| Crystal | Space group | System | Theory | Result |
|---|---|---|---|---|
| MnIn2S2Se2 | C2 | spins 120° spiral | GGA-PBEsol | largest spin moment on one atom 4.136 μB; energy relative to the parallel start -14.33 meV per Mn atom |
| In$_3$Ga$_3$P$_4$Sb$_2$ | #156 | +3% shear strain between [11-20] and [1-100] | PET-OMat-S (machine-learned potential) | lowest optical phonon at the zone centre (negative if imaginary) 27.12 cm⁻¹ |
| KZn4Sb3O12 | R3, No. 146 | - | r²SCAN | elastic constant (C11) 199 GPa; elastic constant (C12) 103 GPa; elastic constant (C13) 84.5 GPa; elastic constant (C33) 206 GPa; elastic constant (C44) 54.2 GPa; elastic constant (C14) -2.7 GPa |
| Pb$_{15}$VS$_{48}$ | #1 | - | r2SCAN+rVV10 | volume 25.9 Å³/atom |
| Ca$_2$NiCoN$_2$ | #136 | double counting: fixed, bands: r2scan, kelvin: 600 | r2SCAN+DMFT at 600 K with a fixed double counting | magnetic ions' share of the states at the poorer edge of the gap by DMFT, taken as 0 if there is no gap or a wide band sets it 0.00 % |
| ScRh$_3$Ga$_2$ | #65 | - | r2SCAN with the coupling to phonons | Sommerfeld coefficient γ in r2SCAN, with any correction for spin-orbit coupling 5.93 mJ/(mol K²) |
| Ba$_5$Ge$_3$ | #130 | - | r²SCAN | plasma frequency 0.74 eV; rms Fermi velocity 2.36 ×10⁵ m/s; resistivity times mean free path 218 ×10⁻¹⁶ Ω m²; lowest plasma frequency 0.62 eV; highest plasma frequency 0.80 eV; resistivity times mean free path along best axis 194 ×10⁻¹⁶ Ω m² |
| ZrTiGe | #139 | W substituting for Ti (W$_{Ti}$), 1 in 10 | r2SCAN+SOC | density of states within about 0.4 eV of the Fermi level 0.820 states/eV per atom |